DFT results

Pu2 S6 Tl2 U1 in C2/m, monoclinic was studied in r2SCAN+rVV10, where its electron effective mass at 14° from the normal to the bc plane equals 4.0 m_0, its me* along b equals 4.7 m_0 and its me* (14° from [001]) equals 12 m_0.
Within DFT (LDA), an As2 Cu1 Y2(11-20) slab in P6_3/mmc, hexagonal (film 4.1 angstroms in thickness) is found to have a WF of 3.92 eV.
Experiment gives Cu2ZnSnS4 (I-4) a surface ionisation energy of 5.28 eV (single crystal, XPS). a kesterite Cu2ZnSnS4(1 1 0) slab (CuSnS2-terminated, with S beneath, from the bulk band edges) was studied in DFT-r2SCAN, where its surface IP equals 5.38 eV.
An isolated sheet of As1 P3 in Cm, monoclinic (layer count 4) was studied in rVV10, where its energy of cleavage equals 0.40 J m-2.
Cr1 F5 Fr2 in P4/mmm, tetragonal was studied in r2SCAN+U shifted to the HSE06 gap, where its refractive index at 589 nm (E ⊥ c) equals 1.51 and its index of refraction along c at a wavelength of 589 nm equals 1.50.
Ag1 Se1 Te2 in R3m, rhombohedral was studied in r2SCAN+rVV10, where its shortest Ag–Se distance equals 2.75 angstrom, its shortest Ag–Te distance equals 2.93 angstrom and its shortest Te–Se distance equals 3.03 angstrom.
Within DFT-r2SCAN, a neutral manganese vacancy in Ge1 Mn2 in P6_3/mmc, hexagonal (2c site (1/3, 2/3, 0.25), Mn-rich conditions) is found to have an E_f of 0.36 eV.
Within PBEsol+DMFT, Ag1 Au1 Ni6 in P4/mmm, tetragonal is found to have a highest long-lived on-site d-electron moment in the paramagnetic (PM) phase of 0.422 μB, a largest instantaneous d-electron local moment of 1.024 μB and a m*/m_band of 2.676.
Within DFT-PBEsol, V2AlC MAX phase in P6_3/mmc, hexagonal (uniaxial strain ε = +1.5% along [1-100]) is found to have an average DOS within approximately ±0.2 eV of the Fermi level of 0.557 states/eV per atom, an E_strain of 2.613 meV/atom and a uniaxial stress (tension positive) of 4.717 GPa.
a Co1 Mn1 O8 P2(0 1 0) slab in P2_1/m, monoclinic (terminated by 2 O, with CoMnP2O4 beneath, from the bulk band edges) was studied in r2SCAN+U, where its conduction band minimum below the vacuum level equals 7.18 eV.
Within rVV10, F6 Ge4 S1 in R3, rhombohedral is found to have a cell volume per atom of 17.3 Å^3/atom.
A fluorine-for-sulfur substitution in O5 S2 Tb2 Ti2 in I4/mmm, tetragonal (at the defect's most favorable μ limit) was studied in r2SCAN with HSE06 band edges (remark: further charges may be stable), where its defect formation energy of the +1 charge state for EF at the valence band edge equals -1.37 eV.